compound; space group; case; functional; result
ordered GaAs₀.₈Sb₀.₂; #160; under an applied pressure of 1.5 GPa; PET-OMAD-S (machine-learned potential); lowest optical phonon at the zone centre (negative if imaginary) 37.58 cm⁻¹
Mg₂GeSiAs₄; #82; in the unit cell of Mg₂SnSiAs₄; PBEsol; lowest optical phonon at the zone centre (negative if imaginary) 74.50 cm⁻¹
ordered Ga₀.₂In₀.₈N; #87; -; PBEsol; lowest optical phonon at the zone centre (negative if imaginary) -154.1 cm⁻¹
Pb₂Sn₂HgSe₅; #8; in the unit cell of Pb₂Sn₂HgS₅; PBEsol; lowest optical phonon at the zone centre (negative if imaginary) 30.31 cm⁻¹
ScAg₂GaS₄; #82; -; PBEsol; "lowest optical phonon at the zone centre (negative if imaginary) 31.77 cm⁻¹; mean electronic relative permittivity 7.184; long-wavelength refractive index (mean over directions) 2.680"
ordered HgS₀.₅Se₀.₅; #122; -; PBEsol; "lowest optical phonon at the zone centre (negative if imaginary) 20.18 cm⁻¹; mean lattice thermal conductivity at 300 K 1.034 W/(m K); lattice thermal conductivity across the c axis at 300 K 1.028 W/(m K); lattice thermal conductivity along the c axis at 300 K 1.046 W/(m K); mean lattice thermal conductivity at 300 K with a single isotope of each element 1.037 W/(m K)"
HgZn₃SeTe₃; #25; [100]–[010] shear strain: +3.38%; PBEsol; lowest optical phonon at the zone centre (negative if imaginary) 26.84 cm⁻¹
ordered Ga₀.₂Al₀.₈P; #44; -; PET-MAD-S 1.6 (machine-learned potential); "lowest optical phonon at the zone centre (negative if imaginary) 93.63 cm⁻¹; mean lattice thermal conductivity at 300 K 43.54 W/(m K); mean lattice thermal conductivity at 300 K with a single isotope of each element 44.31 W/(m K)"